Calculated properties

MoRu2Cu (P4/mmm) | DFT (PBEsol) | lowest ω_opt(Γ) (< 0 if imaginary): 45.67 1/cm
Zr3Sn (Pm-3m) | hybrid DFT (HSE06) | lowest ω_opt(Γ) (< 0 if imaginary): 145.6 1/cm
Lu2Ag2Se3S (Cm), at 2 GPa | DFT (PBEsol) | lowest ω_opt(Γ) (< 0 if imaginary): 51.38 1/cm | mean high-frequency relative permittivity: 8.917 | zero-frequency electronic refractive index (directional average): 2.986
Ga4CO4 (I-4) | SevenNet-l3i5+D3(BJ) (machine-learned potential) | lowest ω_opt(Γ) (< 0 if imaginary): 141.8 1/cm